Calculated properties

With AM05, we obtain for infinite-layer CuSrO2 (shear strain of +4.5% between the [110] and [001] directions) an electronic density of states near the Fermi level (within about 0.2 eV) of 0.179 states/eV per atom, an average vF of 6.723 10⁵ m/s, an elastic strain energy of 4.330 meV per atom and a τ_shear of 2.353 GPa.
Calculations on Zn4Co2Mn (R-3m) (at the lattice parameters of MnCo2Al4) with BLYP yield an electronic density of states near the Fermi level (within about 0.2 eV) of 0.572 states/eV per atom, a spin polarisation of the electronic states near the Fermi level of -7.37 % and a maximum atom-resolved spin moment of 3.100 μ_B.
Calculations on In4CuPt2 (R-3m) with DFT (LDA) yield an electronic density of states near the Fermi level (within about 0.2 eV) of 0.444 states/eV per atom.
Calculations on GaNiRhZr (F-43m) with DFT-HSE06 yield an electronic density of states near the Fermi level (within about 0.2 eV) of 0.577 states/eV per atom, an average vF of 4.682 10⁵ m/s, a C11 of 167.1 GPa, a C12 of 185.3 GPa and a C44 of 45.72 GPa.
Calculations on GaAuNi2 (Fm-3m) with DFT-PBEsol yield an electronic density of states near the Fermi level (within about 0.2 eV) of 0.574 states/eV per atom and an average vF of 5.476 10⁵ m/s.
Calculations on a (11-20) slab of Co2Ir (P-6m2) (film thickness 5.2 Å) with HISS (remark: not the ground state) yield an electronic density of states near the Fermi level (within about 0.2 eV) of 0.169 states/eV per atom.
With r2SCAN-L, we obtain for MoAs2 (Cmc2_1) (under biaxial strain of -1% in the (001) plane) an electronic density of states near the Fermi level (within about 0.2 eV) of 0.194 states/eV per atom, an elastic strain energy of 3.182 meV per atom and an average of the two in-plane principal stresses (tension taken as positive) of -2.914 GPa.
With PBEsol+SOC, we obtain for ordered MnCo2Si0.5Ge0.5 (P4/mmm) (under biaxial strain of -2% in the (001) plane) an electronic density of states near the Fermi level (within about 0.2 eV) of 0.335 states/eV per atom, a maximum atom-resolved spin moment of 3.049 μ_B and a max. abs. orbital moment on a single atom of 0.027 μ_B.
With r2SCAN+rVV10, we obtain for PdBaSiGe2 (I4mm) (under biaxial strain of +2.25% in the (001) plane) an electronic density of states near the Fermi level (within about 0.2 eV) of 0.378 states/eV per atom.
Calculations on Nb3TiCN3 (Pm-3m) with HSEsol (remark: doubtful: the k-mesh, or the interpolation on it, may be too coarse) yield an electronic density of states near the Fermi level (within about 0.2 eV) of 0.440 states/eV per atom.
With DFT-PBEsol, we obtain for the (11-20) surface of Sr2YS3 (P-3m1) (8.1 Å film) an electronic density of states near the Fermi level (within about 0.2 eV) of 0.318 states/eV per atom.
With BLYP, we obtain for IrYSi3 (I4mm) an electronic density of states near the Fermi level (within about 0.2 eV) of 0.286 states/eV per atom.
With DFT-PBEsol, we obtain for a (110) slab of Al4GaPt (I4_1/amd) (film thickness 4.2 Å) an electronic density of states near the Fermi level (within about 0.2 eV) of 0.381 states/eV per atom.
Calculations on the (110) surface of HfFeIrGa (F-43m) (4.3 Å film) with r2SCAN+SOC yield an electronic density of states near the Fermi level (within about 0.2 eV) of 0.720 states/eV per atom, a maximum atom-resolved spin moment of 2.539 μ_B and a max. abs. orbital moment on a single atom of 0.060 μ_B.
Calculations on U2Ni2In (P4/mbm) (+2.4% biaxial strain in the (001) plane) with DFT-r2SCAN yield an electronic density of states near the Fermi level (within about 0.2 eV) of 1.878 states/eV per atom, a spin polarisation of the electronic states near the Fermi level of 57.88 % and a maximum atom-resolved spin moment of 1.698 μ_B.
Calculations on In3AuZr2 (R-3m) (at the lattice parameters of Zr2AuAl3) with DFT-PBEsol yield an electronic density of states near the Fermi level (within about 0.2 eV) of 0.389 states/eV per atom.
With revTPSS, we obtain for TaHf2VSi4 (Pmmm) (at 3 GPa) an electronic density of states near the Fermi level (within about 0.2 eV) of 0.485 states/eV per atom.
Calculations on a (101) slab of Ru5TaTi4 (P4/mmm) (film thickness 12.0 Å) with r2SCAN+SOC (remark: doubtful) yield an electronic density of states near the Fermi level (within about 0.2 eV) of 0.538 states/eV per atom.
Calculations on Cu7Pd3 (C2/m) (+2.4% uniaxial deformation along [001]) with vdW-DF3-opt1 yield an electronic density of states near the Fermi level (within about 0.2 eV) of 0.338 states/eV per atom.
With mBEEF, we obtain for a (10-10) film of ScZr8 (about 7 Å thick ({11-20} on the underlying hexagonal axes), with Ta for the outermost Zr) an electronic density of states near the Fermi level (within about 0.2 eV) of 1.820 states/eV per atom.
Calculations on InPd5 (R32) with DFT-HSE06 yield an electronic density of states near the Fermi level (within about 0.2 eV) of 0.428 states/eV per atom, a GH of 42.75 GPa, a VRH-averaged elastic modulus E of 117.7 GPa, a C11 of 220.6 GPa, a C12 of 141.2 GPa and a C13 of 113.0 GPa.
Calculations on SnCuNi2 (I4/mmm) with DFT-r2SCAN yield an electronic density of states near the Fermi level (within about 0.2 eV) of 0.549 states/eV per atom and an average vF of 5.355 10⁵ m/s.
Calculations on Fe5W3 (P4/mmm) with LDA (VWN) yield an electronic density of states near the Fermi level (within about 0.2 eV) of 0.873 states/eV per atom, a spin polarisation of the electronic states near the Fermi level of 4.11 % and a maximum atom-resolved spin moment of 1.993 μ_B.
With MS-B86bl, we obtain for ZrTeS2 (Pm) an electronic density of states near the Fermi level (within about 0.2 eV) of 0.053 states/eV per atom.